Calculated properties

1. GaAl7N2As6 [Pm]: DFT (PBEsol) conventional cell volume 309.7 Å³, number of formula units Z 1, volume per atom 19.36 Å³
2. Cu2CdGeTe2Se2 [C2]: HSE06 hybrid DFT conventional cell volume 416.7 Å³, number of atoms in the cell 16, volume per atom 26.04 Å³
3. Pd4Pb [I4/m]: r2SCAN meta-GGA conventional cell volume (10 atoms) 164.0 Å³
4. Ac2CoMnO6 [C2/m]: PBE+U conventional cell volume 253.0 Å³, number of formula units Z 2, volume per atom 12.65 Å³
5. SiC (silicon carbide) [P3m1]: Vashishta (force field) conventional cell volume 102.9 Å³, number of atoms in the cell 10, volume per atom 10.29 Å³
6. RbAgTiBr6 [P312]: r2SCAN+rVV10 conventional cell volume (9 atoms) 304.8 Å³
7. Cu2AuGe [Pmmn]: r2SCAN meta-GGA conventional cell volume 113.7 Å³, number of atoms in the cell 8
8. TaW3C4 [P-6m2]: r2SCAN meta-GGA conventional cell volume (8 atoms) 85.28 Å³
9. Mn17Ag3Sn3Sb3 [P31m]: DFT (PBE) conventional cell volume (Z = 1) 409.8 Å³, volume per atom 15.76 Å³
10. CsCuF5 [Immm]: r2SCAN meta-GGA conventional cell volume 226.8 Å³, number of formula units Z 2
11. SnTi3O8 [P3m1]: SevenNet-l3i5 (machine-learned potential) conventional cell volume (Z = 1) 311.1 Å³
12. HfIrGe [Pnma]: r2SCAN meta-GGA conventional cell volume (Z = 4) 197.2 Å³
13. Hf2Nb3MoN6 [Amm2]: r2SCAN meta-GGA conventional cell volume (Z = 2) 260.4 Å³
14. Pt2AgGa [P4/mmm]: HSE06 hybrid DFT conventional cell volume (Z = 1) 61.79 Å³
15. C3H7SbO2 [P-1]: rVV10 conventional cell volume 295.6 Å³, number of formula units Z 2
16. PdPtNi2Si4 [Pm]: DFT (PBEsol) conventional cell volume 106.4 Å³, number of atoms in the cell 8